With BEEF-vdW, we obtain for LiFeO3 in R-3 a volume of the unit cell (hexagonal axes, 30 atoms) of 289.7 Å³.
Calculations on LaFeO4 in Cmc2_1 with PBE yield a conventional cell volume of 289.7 Å³ and a number of atoms in the cell of 24.
Calculations on Cd2HfSnO6 in R3 with optB88-vdW yield a cell volume V (hexagonal axes, Z = 3) of 385.1 Å³.
Calculations on CaZrCo4Si4 in C2/m with PBEsol yield a conventional cell volume of 274.9 Å³ and a number of atoms in the cell of 20.
Calculations on C16H9ClO4 in P-1 with r²SCAN+rVV10 yield a unit cell volume (60 atoms) of 608.4 Å³.
With r2SCAN, we obtain for NbVO5 in I-4 a unit-cell volume of 800.2 Å³ and a number of atoms in the cell of 56.
Calculations on LiFe2CrO4 in C2 with PBE0 yield a unit cell volume (Z = 2) of 148.8 Å³.
With PBEsol, we obtain for In3AlAs4 in Cm a unit-cell volume of 427.4 Å³ and a number of atoms in the cell of 16.